Q: What does PET-OMat-S (machine-learned potential) give for Mo2As3P [P1]?
A: The cell volume is 199.4 Å³ and the number of formula units Z is 2.

Task: estimate the DFT (LDA) result for ordered PbSn$_{0.5}$Ge$_{0.5}$ [P-4m2, tetragonal].
Answer: unit cell volume (4 atoms) 137.4 Å³

Q: What does PET-OMat-S (machine-learned potential) give for Al$_{2}$Ru$_{3}$W [P4/mmm, tetragonal]?
A: The unit-cell volume is 84.45 Å³ and the number of atoms in the cell is 6.

Q: What does BLYP give for α-molybdenum diboride?
A: The unit cell volume (3 atoms) is 27.48 Å³ and the volume per atom is 9.159 Å³.

Q: What does DFT-r2SCAN give for Sn$_{2}$Mg [R-3m, rhombohedral]?
A: The unit-cell volume (hexagonal axes) is 248.1 Å³ and the number of atoms in the cell is 9.

Task: estimate the DFT-PBE result for La$_{2}$GeCl$_{2}$ [P-3m1, trigonal].
Answer: cell volume (5 atoms) 164.3 Å³

Task: estimate the PBEsol+D3 result for trigonal tellurium.
Answer: volume of the unit cell (3 atoms) 93.41 Å³

Q: What does revTPSS give for Cu$_{3}$Ba$_{2}$NaS$_{5}$ [C2/m, monoclinic]?
A: The unit-cell volume (Z = 4) is 923.6 Å³.

Q: What does SevenNet-0+D3(BJ) (machine-learned potential) give for ordered Sn$_{0.5}$Si$_{0.5}$O$_{2}$ [Cmmm, orthorhombic]?
A: The unit cell volume (12 atoms) is 121.0 Å³ and the volume per atom is 10.08 Å³.

Task: estimate the r2SCAN+rVV10 result for Ge$_{2}$Bi$_{2}$S$_{2}$Te$_{3}$ [R3m, rhombohedral].
Answer: unit-cell volume (hexagonal axes, Z = 3) 764.4 Å³

Task: estimate the DFT-r2SCAN result for In$_{2}$MgGeO$_{6}$ [R3, rhombohedral].
Answer: unit cell volume (hexagonal axes) 330.0 Å³, number of formula units Z 3 and volume per atom 11.00 Å³

Q: What does r2SCAN+rVV10 give for BaAcAgTe3 [Pnma]?
A: The volume of the conventional unit cell (Z = 4) is 860.4 Å³ and the volume per atom is 35.85 Å³.

Q: What does DFT-HSE06 give for B11 AgTi [P4/nmm, tetragonal]?
A: The unit cell volume is 69.08 Å³ and the number of atoms in the cell is 4.

Task: estimate the DFT-r2SCAN result for Si$_{3}$P$_{2}$ [C2/m, monoclinic].
Answer: cell volume 923.6 Å³ and number of formula units Z 8

Q: What does DFT-r2SCAN give for SrMg2Au [Cmcm]?
A: The unit cell volume (Z = 4) is 418.7 Å³.

Q: What does rev-vdW-DF2 give for B$_{2}$OS$_{2}$ [P-3m1, trigonal]?
A: The cell volume V is 64.60 Å³ and the number of atoms in the cell is 5.

Task: estimate the DFT-PBEsol result for Al$_{2}$CuRu$_{3}$ [P-3m1, trigonal].
Answer: volume of the unit cell 77.67 Å³ and number of formula units Z 1

Q: What does DFT-PBEsol give for Rb$_{2}$CsBr$_{3}$F$_{6}$ [C2/m, monoclinic]?
A: The volume of the unit cell is 676.9 Å³, the number of formula units Z is 2 and the volume per atom is 28.20 Å³.

Q: What does DFT-PBEsol give for Cr$_{5}$B$_{3}$ [I4/mcm, tetragonal]?
A: The volume of the unit cell (32 atoms) is 286.1 Å³ and the volume per atom is 8.940 Å³.

Q: What does DFT-r2SCAN give for Ti3VCN [Imm2]?
A: The cell volume V is 149.0 Å³ and the number of formula units Z is 2.

Q: What does r2SCAN+rVV10 give for MoRb2H4Br2 [I4/mmm]?
A: The conventional cell volume (18 atoms) is 391.9 Å³.

Q: What does DFT-r2SCAN give for Mg$_{5}$O$_{3}$ [R-3m, rhombohedral]?
A: The unit cell volume (hexagonal axes) is 294.5 Å³ and the number of formula units Z is 3.

Task: estimate the DFT-PBEsol result for Ca$_{4}$Zn$_{2}$N$_{2}$BiSb [I4/mmm, tetragonal].
Answer: volume of the conventional unit cell (20 atoms) 396.9 Å³

Task: estimate the DFT-PBEsol result for AgBC$_{4}$N$_{4}$ (silver tetracyanoborate) [P-43m, cubic].
Answer: cell volume (Z = 1) 183.7 Å³

Task: estimate the DFT-r2SCAN result for VTi$_{2}$ZrO$_{8}$ [Cm, monoclinic].
Answer: conventional cell volume 301.9 Å³, number of formula units Z 2 and volume per atom 12.58 Å³

Q: What does LAK give for Ca$_{2}$N (calcium subnitride) [R-3m, rhombohedral]?
A: The unit cell volume (hexagonal axes) is 218.8 Å³ and the number of formula units Z is 3.

Q: What does DFT-r2SCAN give for Ni$_{3}$Sc$_{2}$TbSb$_{3}$ [I-4m2, tetragonal]?
A: The cell volume (Z = 2) is 351.5 Å³.

Task: estimate the DFT-r2SCAN result for Sc$_{2}$PSe [Pmmn, orthorhombic].
Answer: unit cell volume 156.9 Å³ and number of atoms in the cell 8

Task: estimate the r2SCAN+rVV10 result for Cd$_{2}$CuLuSe$_{4}$ [R3m, rhombohedral].
Answer: volume of the conventional unit cell (hexagonal axes) 603.6 Å³ and number of formula units Z 3

Q: What does SevenNet-l3i5 (machine-learned potential) give for P-AlTi$_{3}$C?
A: The unit cell volume is 73.10 Å³ and the number of formula units Z is 1.

Task: estimate the DFT-r2SCAN result for ordered Cs$_{0.5}$Rb$_{0.5}$PbBr$_{3}$ [Pmn2$_{1}$, orthorhombic].
Answer: cell volume V 745.1 Å³ and number of atoms in the cell 20

Q: What does DFT-PBEsol give for Ga$_{2}$PdPt$_{3}$Lu$_{2}$ [P3m1, trigonal]?
A: The unit-cell volume (Z = 1) is 141.7 Å³ and the volume per atom is 17.71 Å³.